Computed values

Crystal; Space group; Case; Theory; Remark; Surface energy [J/m2]
Ba2LaAg5S6; C2/m; (010) surface, ending in Ba2LaAg5S6 over Ba2LaAg5S6; r2SCAN; -; 0.7
(001) Mn2CuAs2O8 surface; P-1; 18.5 Å thick film; r2SCAN+rVV10; doubtful: it includes the strain energy of another functional's geometry; 0.6
(20-1) Be2Sn2As3P surface; C2; -; r2SCAN; -; 0.8
HfTiZnN; Cmcm; (010) surface; r2SCAN; -; 1.7
(112) In4SnSe8 surface; P-4; -; r2SCAN+rVV10; -; 0.6
Fe2Co3Ni2; R3m; (11-20) surface, 6.2 Å film; EAM (force field); -; 2.1
CaPdIn2; Cmcm; (170) surface; r2SCAN; -; 0.8
MgTe; F-43m; (331) surface; r2SCAN+rVV10; may be polar; 0.7